* ordered CdSn0.5Ge0.5As2 in I-4, #82: HSE06 + spin-orbit coupling undoped thermopower S at room temperature with relaxation time inversely proportional to the DOS -646 μV K⁻¹, undoped thermopower S at 600 K with relaxation time inversely proportional to the DOS -308 μV K⁻¹, undoped thermopower S at 900 K with relaxation time inversely proportional to the DOS -195 μV K⁻¹
* antimonselite (Sb2Se3): r2SCAN + spin-orbit coupling (remark: The undoped crystal's own electrons and holes change the coefficient by 10 μV/K or more up to 10¹⁸ per cm³ at 900 K, and the second set's often at heavier doping and lower temperature too. Those values hang on the gap, and on giving electrons and holes the same relaxation time. r2SCAN usually makes a gap too narrow. HSE06 gives these bands a gap of 1.31 eV) undoped thermopower S at 600 K with relaxation time inversely proportional to the DOS -665 μV K⁻¹, undoped thermopower S at 900 K with relaxation time inversely proportional to the DOS -459 μV K⁻¹
* CuLaSi in P63/mmc, #194: HSE06 + spin-orbit coupling undoped thermopower S at 600 K with relaxation time inversely proportional to the DOS 41 μV K⁻¹, undoped thermopower S at 900 K with relaxation time inversely proportional to the DOS 46 μV K⁻¹
* CdCu2S2Se2Sn in C2, #5: HSE06 + spin-orbit coupling undoped thermopower S at 600 K with relaxation time inversely proportional to the DOS -690 μV K⁻¹, undoped thermopower S at 900 K with relaxation time inversely proportional to the DOS -450 μV K⁻¹
* Ag2HgSiSe2S2 in Fmm2: HSE06 + spin-orbit coupling undoped thermopower S at 600 K with relaxation time inversely proportional to the DOS -900 μV K⁻¹, undoped thermopower S at 900 K with relaxation time inversely proportional to the DOS -599 μV K⁻¹
* Ba3Bi2MgO9 in P-3m1, #164: r2SCAN + spin-orbit coupling (remark: The undoped crystal's own electrons and holes change the coefficient by 10 μV/K or more up to 10²¹ per cm³ at 300 K, up to 10²¹ at 600 K and up to 10²¹ at 900 K, and the second set's often at heavier doping and lower temperature too. Those values, of which some even have their sign reversed, hang on the overlap, and on giving electrons and holes the same relaxation time. r2SCAN can close a real gap. HSE06 gives these bands a gap of 0.74 eV) undoped thermopower S at room temperature with relaxation time inversely proportional to the DOS -39 μV K⁻¹, undoped thermopower S at 600 K with relaxation time inversely proportional to the DOS -37 μV K⁻¹, undoped thermopower S at 900 K with relaxation time inversely proportional to the DOS -37 μV K⁻¹
* tetragonal AgInSe2: HSE06 + spin-orbit coupling undoped thermopower S at 600 K with relaxation time inversely proportional to the DOS -756 μV K⁻¹, undoped thermopower S at 900 K with relaxation time inversely proportional to the DOS -499 μV K⁻¹
* O4PdS in C2/c, #15: r2SCAN + spin-orbit coupling (remark: The undoped crystal's own electrons and holes change the coefficient by 10 μV/K or more up to 10¹⁸ per cm³ at 900 K, and the second set's often at heavier doping and lower temperature too. Those values hang on the gap, and on giving electrons and holes the same relaxation time. r2SCAN usually makes a gap too narrow. HSE06 gives these bands a gap of 3.15 eV; The holes are so heavy that they may hop rather than move in bands, which the calculation assumes) undoped thermopower S at 900 K with relaxation time inversely proportional to the DOS -573 μV K⁻¹
* Ag2GeHgS3Se in Cm, #8: HSE06 + spin-orbit coupling undoped thermopower S at 600 K with relaxation time inversely proportional to the DOS -847 μV K⁻¹, undoped thermopower S at 900 K with relaxation time inversely proportional to the DOS -547 μV K⁻¹
* AgBiMo2O8 in I-4m2, #119: r2SCAN + spin-orbit coupling undoped thermopower S at 900 K with relaxation time inversely proportional to the DOS -974 μV K⁻¹
* LaO3Rh in Pnma, #62: r2SCAN + spin-orbit coupling (remark: The undoped crystal's own electrons and holes change the coefficient by 10 μV/K or more up to 10¹⁸ per cm³ at 600 K and up to 10¹⁹ at 900 K, and the second set's often at heavier doping and lower temperature too. Those values, of which some even have their sign reversed, hang on the gap, and on giving electrons and holes the same relaxation time. r2SCAN usually makes a gap too narrow. HSE06 gives these bands a gap of 2.12 eV) undoped thermopower S at 600 K with relaxation time inversely proportional to the DOS 149 μV K⁻¹, undoped thermopower S at 900 K with relaxation time inversely proportional to the DOS -75 μV K⁻¹
* O2PbPd in Imma, #74: r2SCAN + spin-orbit coupling (remark: The undoped crystal's own electrons and holes change the coefficient by 10 μV/K or more up to 10¹⁹ per cm³ at 300 K, up to 10²⁰ at 600 K and up to 10²⁰ at 900 K, and the second set's often at heavier doping and lower temperature too. Those values hang on the overlap, and on giving electrons and holes the same relaxation time. r2SCAN can close a real gap. HSE06 gives these bands a gap of 0.94 eV) undoped thermopower S at room temperature with relaxation time inversely proportional to the DOS 90 μV K⁻¹, undoped thermopower S at 600 K with relaxation time inversely proportional to the DOS 90 μV K⁻¹, undoped thermopower S at 900 K with relaxation time inversely proportional to the DOS 84 μV K⁻¹
* Bi2SeTe2 in P21/m, #11: HSE06 + spin-orbit coupling undoped thermopower S at room temperature with relaxation time inversely proportional to the DOS -294 μV K⁻¹, undoped thermopower S at 600 K with relaxation time inversely proportional to the DOS -163 μV K⁻¹, undoped thermopower S at 900 K with relaxation time inversely proportional to the DOS -131 μV K⁻¹
* IrNbSi in Pnma, #62: r2SCAN + spin-orbit coupling (remark: The undoped crystal's own electrons and holes change the coefficient by 10 μV/K or more up to 10²¹ per cm³ at 300 K, up to 10²¹ at 600 K and up to 10²¹ at 900 K, and the second set's often at heavier doping and lower temperature too. Those values, of which some even have their sign reversed, hang on the overlap, and on giving electrons and holes the same relaxation time. HSE06 gives these bands no gap) undoped thermopower S at room temperature with relaxation time inversely proportional to the DOS 3 μV K⁻¹, undoped thermopower S at 600 K with relaxation time inversely proportional to the DOS 1 μV K⁻¹, undoped thermopower S at 900 K with relaxation time inversely proportional to the DOS 1 μV K⁻¹
* beta-HfIN: HSE06 + spin-orbit coupling undoped thermopower S at 900 K with relaxation time inversely proportional to the DOS 515 μV K⁻¹
* Cu2SeSiTe2 in Cmc21, #36: HSE06 + spin-orbit coupling undoped thermopower S at 600 K with relaxation time inversely proportional to the DOS -357 μV K⁻¹, undoped thermopower S at 900 K with relaxation time inversely proportional to the DOS -219 μV K⁻¹
* ordered CuIn0.5Al0.5Te2 in I-4, #82: r2SCAN + spin-orbit coupling (remark: The undoped crystal's own electrons and holes change the coefficient by 10 μV/K or more up to 10¹⁸ per cm³ at 900 K, and the second set's often at heavier doping and lower temperature too. Those values hang on the gap, and on giving electrons and holes the same relaxation time. r2SCAN usually makes a gap too narrow. HSE06 gives these bands a gap of 1.34 eV) undoped thermopower S at 600 K with relaxation time inversely proportional to the DOS -522 μV K⁻¹, undoped thermopower S at 900 K with relaxation time inversely proportional to the DOS -301 μV K⁻¹
* SeS2 in P1: r2SCAN + spin-orbit coupling undoped thermopower S at 900 K with relaxation time inversely proportional to the DOS -748 μV K⁻¹
* IrSb2 in P21/c, #14: HSE06 + spin-orbit coupling undoped thermopower S at 600 K with relaxation time inversely proportional to the DOS 576 μV K⁻¹, undoped thermopower S at 900 K with relaxation time inversely proportional to the DOS 368 μV K⁻¹
* SrSnP in P4/nmm: r2SCAN + spin-orbit coupling (remark: The undoped crystal's own electrons and holes change the coefficient by 10 μV/K or more up to 10²¹ per cm³ at 300 K, up to 10²¹ at 600 K and up to 10²¹ at 900 K, and the second set's often at heavier doping and lower temperature too. Those values, of which some even have their sign reversed, hang on the overlap, and on giving electrons and holes the same relaxation time. r2SCAN can close a real gap. HSE06 gives these bands no gap) undoped thermopower S at 900 K with relaxation time inversely proportional to the DOS -14 μV K⁻¹
* BaZn2Sb2 in Pnma: r2SCAN + spin-orbit coupling (remark: The undoped crystal's own electrons and holes change the coefficient by 10 μV/K or more up to 10¹⁹ per cm³ at 300 K, up to 10²⁰ at 600 K and up to 10²⁰ at 900 K, and the second set's often at heavier doping and lower temperature too. Those values, of which some even have their sign reversed, hang on the overlap, and on giving electrons and holes the same relaxation time. r2SCAN can close a real gap. HSE06 gives these bands a gap of 0.05 eV) undoped thermopower S at room temperature with relaxation time inversely proportional to the DOS -54 μV K⁻¹, undoped thermopower S at 600 K with relaxation time inversely proportional to the DOS -59 μV K⁻¹, undoped thermopower S at 900 K with relaxation time inversely proportional to the DOS -56 μV K⁻¹
* ordered Ba0.5Sr0.5AgAs in P-3m1, #164: r2SCAN + spin-orbit coupling (remark: The undoped crystal's own electrons and holes change the coefficient by 10 μV/K or more up to 10¹⁸ per cm³ at 600 K and up to 10¹⁹ at 900 K, and the second set's often at heavier doping and lower temperature too. Those values hang on the gap, and on giving electrons and holes the same relaxation time. r2SCAN usually makes a gap too narrow. HSE06 gives these bands a gap of 0.52 eV) undoped thermopower S at room temperature with relaxation time inversely proportional to the DOS -384 μV K⁻¹, undoped thermopower S at 600 K with relaxation time inversely proportional to the DOS -86 μV K⁻¹
* Cu2Te4W in I-42m, #121: HSE06 + spin-orbit coupling undoped thermopower S at 600 K with relaxation time inversely proportional to the DOS 651 μV K⁻¹, undoped thermopower S at 900 K with relaxation time inversely proportional to the DOS 490 μV K⁻¹
* Sb2SiTe4 in R-3m, #166: HSE06 + spin-orbit coupling undoped thermopower S at room temperature with relaxation time inversely proportional to the DOS 165 μV K⁻¹, undoped thermopower S at 600 K with relaxation time inversely proportional to the DOS 81 μV K⁻¹